Crystal, Symmetry, Method, Result
Cs2Ag2F9, I-42m, r2SCAN, cell volume V (26 atoms) 503.6 Å³
ScIrCoSn, F-43m, r2SCAN, volume of the unit cell (Z = 4) 256.3 Å³; volume per atom 16.02 Å³
In6AlAsP2Sb4, Cm, SOGGA, cell volume (28 atoms) 826.1 Å³
hcp Y, P6_3/mmc, BLYP, volume of the conventional unit cell (2 atoms) 67.46 Å³
Ca4P2ClBr, P2/m, PBEsol, volume of the unit cell 203.2 Å³; number of atoms in the cell 8
Sc4CP2, I4/mmm, r2SCAN, cell volume 248.8 Å³; number of formula units Z 2
Mg9NiCu8Sn9, P31m, PBEsol, cell volume 521.1 Å³; number of atoms in the cell 27
W2MoSi6, Immm, PET-OMat-S (machine-learned potential), volume of the unit cell 245.6 Å³; number of formula units Z 2
MgCdTe2, Pmn2_1, r2SCAN+rVV10, conventional cell volume 271.8 Å³; number of formula units Z 2
ordered Al0.4Ga0.6P0.8Sb0.2, R3m, r2SCAN, unit cell volume (hexagonal axes) 658.4 Å³; number of atoms in the cell 30
Zn2SnSe4, P-42m, r2SCAN+rVV10, unit cell volume (Z = 1) 175.2 Å³; volume per atom 25.03 Å³
BaSrCu2S2F2, P4mm, r2SCAN+D4, volume of the conventional unit cell 141.4 Å³; number of atoms in the cell 8